DFT results

At the r2SCAN level, La3Ga4Al4 [Immm] shows an interband ε2 (0.5 eV) of 35, an interband ε2 (0.75 eV) of 36, an interband ε2 (1 eV) of 38, an interband ε2 (1.25 eV) of 34, an interband ε2 (1.5 eV) of 33 and an interband ε2 (2 eV) of 24.

According to r2SCAN, La2MgPt4Sb3 [P-4m2] has an interband ε2 (0.5 eV) of 73, an interband ε2 (0.75 eV) of 32, an interband ε2 (1 eV) of 21, an interband ε2 (1.25 eV) of 15, an interband ε2 (1.5 eV) of 14 and an interband ε2 (2 eV) of 14.